Calculated properties

[r2SCAN+rVV10] C11H11NO3 (P-1, triclinic): bulk over shear modulus = 2.22, longitudinal sound speed = 3.90 km/s, transverse sound speed = 2.07 km/s, mean sound speed = 2.32 km/s, Debye temperature = 331 K, minimum lattice thermal conductivity = 1.0 W/(m K)
[r2SCAN+D3(BJ)] ordered CdGeP0.5As1.5 (C2, monoclinic): mean electron mass = 0.03 electron masses
[HSE06+D3(BJ)] C20H14N2O8 (P-1, triclinic), at p = 2 GPa: computed smallest direct gap = 2.487 eV
[TM] Mg2Ir2Si (P4/mbm): density of states within about 0.2 eV of the Fermi level = 0.457 states/eV per atom
[r2SCAN+rVV10] hexagonal scandium diboride (10-11) on top of orthorhombic germanium selenide (100) (remark: this method failed a lab check: work of separation): work of separation = 1.55 J/m²
[rev-vdW-DF2] AuAlSe2 (R-3m, rhombohedral) (remark: doubtful): hole mass (harmonic mean over directions) = 0.513 m_e
[r²SCAN] NpNF (Pmmn): site moments (Np) = 2.63 μB, site moments (N) = -0.15 μB
[HSE] (001) BaCrF4 surface (I4/mcm, tetragonal), top layer a half layer of Cr, then 2 F, from the bulk band edges: surface ionization energy = 6.44 eV